When monoclinic KBaTiF₆ (potassium barium titanium fluoride) (space group C2/c) is calculated with r²SCAN+U shifted to the HSE06 gap, the direct optical absorption onset E_onset at 1 μm⁻¹ is 7.93 eV, the theoretical absorption onset relative to the band gap is 4.62 eV, the direct optical absorption onset E_onset at 10 μm⁻¹ is 8.28 eV, the α_dir(589 nm) is 0.00 per μm and the ideal solar cell efficiency for a 0.5 μm thick absorber with direct absorption only is 0.1 %.
When K2CeW3O12 (space group R-3m) is calculated with r²SCAN shifted to the HSE06 gap, the direct optical absorption onset E_onset at 1 μm⁻¹ is 3.70 eV, the theoretical absorption onset relative to the band gap is 0.35 eV, the direct optical absorption onset E_onset at 10 μm⁻¹ is 3.97 eV, the α_dir(589 nm) is 0.00 per μm and the ideal solar cell efficiency for a 0.5 μm thick absorber with direct absorption only is 0.7 %.
We ran r²SCAN+U+rVV10 shifted to the HSE06 gap on monoclinic Mn₂FeI₆ (manganese iron iodide) (space group C2/m) and found that its direct optical absorption onset E_onset at 1 μm⁻¹ is 3.05 eV, its theoretical absorption onset relative to the band gap is 0.04 eV, its direct optical absorption onset E_onset at 10 μm⁻¹ is 4.20 eV, its α_dir(589 nm) is 0.00 per μm and its ideal solar cell efficiency for a 0.5 μm thick absorber with direct absorption only is 3.9 %.
When LaCr3(BO3)4 (space group R32) is calculated with r²SCAN+U shifted to the HSE06 gap, the direct optical absorption onset E_onset at 1 μm⁻¹ is 4.92 eV, the theoretical absorption onset relative to the band gap is 0.22 eV, the direct optical absorption onset E_onset at 10 μm⁻¹ is 5.27 eV, the α_dir(589 nm) is 0.00 per μm and the ideal solar cell efficiency for a 0.5 μm thick absorber with direct absorption only is 0.0 %.
We ran r²SCAN+U shifted to the HSE06 gap on orthorhombic ZnV₃O₇ (zinc vanadium oxide) (space group Pnma) and found that its direct optical absorption onset E_onset at 1 μm⁻¹ is 3.41 eV, its theoretical absorption onset relative to the band gap is 0.05 eV, its direct optical absorption onset E_onset at 10 μm⁻¹ is 3.98 eV, its α_dir(589 nm) is 0.00 per μm and its ideal solar cell efficiency for a 0.5 μm thick absorber with direct absorption only is 1.7 %.
When tetragonal Cs₃SnF₇ (cesium tin fluoride) (space group P4/mbm) is calculated with r²SCAN shifted to the HSE06 gap, the direct optical absorption onset E_onset at 1 μm⁻¹ is 8.42 eV, the theoretical absorption onset relative to the band gap is 2.54 eV, the direct optical absorption onset E_onset at 10 μm⁻¹ is 8.67 eV, the α_dir(589 nm) is 0.00 per μm and the ideal solar cell efficiency for a 0.5 μm thick absorber with direct absorption only is 0.0 %.
We ran r²SCAN shifted to the HSE06 gap on rhombohedral barium zirconium borate (space group R-3) and found that its direct optical absorption onset E_onset at 1 μm⁻¹ is 6.50 eV, its theoretical absorption onset relative to the band gap is 0.45 eV, its direct optical absorption onset E_onset at 10 μm⁻¹ is 6.67 eV, its α_dir(589 nm) is 0.00 per μm and its ideal solar cell efficiency for a 0.5 μm thick absorber with direct absorption only is 0.0 %.
When monoclinic RbBeGaBr₄ (rubidium beryllium gallium bromide) (space group P2₁/m) is calculated with r²SCAN+rVV10 shifted to the HSE06 gap, the direct optical absorption onset E_onset at 1 μm⁻¹ is 4.09 eV, the theoretical absorption onset relative to the band gap is 0.10 eV, the direct optical absorption onset E_onset at 10 μm⁻¹ is 4.78 eV, the α_dir(589 nm) is 0.00 per μm and the ideal solar cell efficiency for a 0.5 μm thick absorber with direct absorption only is 0.0 %.
When orthorhombic TlZnVF₆ (thallium zinc vanadium fluoride) (space group Imma) is calculated with r²SCAN+U shifted to the HSE06 gap, the direct optical absorption onset E_onset at 1 μm⁻¹ is 5.08 eV, the theoretical absorption onset relative to the band gap is 1.40 eV, the direct optical absorption onset E_onset at 10 μm⁻¹ is 7.25 eV, the α_dir(589 nm) is 0.00 per μm and the ideal solar cell efficiency for a 0.5 μm thick absorber with direct absorption only is 0.0 %.
When rhombohedral Sr₄N₂HI (space group R-3m) is calculated with r²SCAN shifted to the HSE06 gap, the direct optical absorption onset E_onset at 1 μm⁻¹ is 2.92 eV, the theoretical absorption onset relative to the band gap is 0.04 eV, the direct optical absorption onset E_onset at 10 μm⁻¹ is 3.25 eV, the α_dir(589 nm) is 0.00 per μm and the ideal solar cell efficiency for a 0.5 μm thick absorber with direct absorption only is 5.5 %.
When tetragonal Rb₂BaH₄ (rubidium barium hydride) (space group I-42d) is calculated with r²SCAN shifted to the HSE06 gap, the direct optical absorption onset E_onset at 1 μm⁻¹ is 3.95 eV, the theoretical absorption onset relative to the band gap is 0.14 eV, the direct optical absorption onset E_onset at 10 μm⁻¹ is 4.16 eV, the α_dir(589 nm) is 0.00 per μm and the ideal solar cell efficiency for a 0.5 μm thick absorber with direct absorption only is 0.0 %.
We ran r²SCAN+rVV10 shifted to the HSE06 gap on RbCaPuCl6 (space group P-31c) and found that its direct optical absorption onset E_onset at 1 μm⁻¹ is 6.08 eV, its theoretical absorption onset relative to the band gap is 2.39 eV, its direct optical absorption onset E_onset at 10 μm⁻¹ is 6.36 eV, its α_dir(589 nm) is 0.00 per μm and its ideal solar cell efficiency for a 0.5 μm thick absorber with direct absorption only is 0.0 %.
When MgSeO4 (space group I-4) is calculated with r²SCAN shifted to the HSE06 gap, the direct optical absorption onset E_onset at 1 μm⁻¹ is 6.88 eV, the theoretical absorption onset relative to the band gap is 0.59 eV, the direct optical absorption onset E_onset at 10 μm⁻¹ is 7.35 eV, the α_dir(589 nm) is 0.00 per μm and the ideal solar cell efficiency for a 0.5 μm thick absorber with direct absorption only is 0.0 %.
We ran r²SCAN+rVV10 shifted to the HSE06 gap on rhombohedral RbPmSe₂ (rubidium promethium selenide) (space group R-3m) (remark: 4f levels left out) and found that its direct optical absorption onset E_onset at 1 μm⁻¹ is 3.30 eV, its theoretical absorption onset relative to the band gap is 0.65 eV, its direct optical absorption onset E_onset at 10 μm⁻¹ is 3.39 eV, its α_dir(589 nm) is 0.00 per μm and its ideal solar cell efficiency for a 0.5 μm thick absorber with direct absorption only is 1.7 %.
We ran r²SCAN+U shifted to the HSE06 gap on CsCrF3 (space group I4/mcm) and found that its direct optical absorption onset E_onset at 1 μm⁻¹ is 4.42 eV, its theoretical absorption onset relative to the band gap is 0.04 eV, its direct optical absorption onset E_onset at 10 μm⁻¹ is 4.63 eV, its α_dir(589 nm) is 0.00 per μm and its ideal solar cell efficiency for a 0.5 μm thick absorber with direct absorption only is 0.0 %.
We ran r²SCAN+rVV10 shifted to the HSE06 gap on PbBAsS4 (space group P21) and found that its direct optical absorption onset E_onset at 1 μm⁻¹ is 2.82 eV, its theoretical absorption onset relative to the band gap is 0.15 eV, its direct optical absorption onset E_onset at 10 μm⁻¹ is 3.10 eV, its α_dir(589 nm) is 0.00 per μm and its ideal solar cell efficiency for a 0.5 μm thick absorber with direct absorption only is 6.3 %.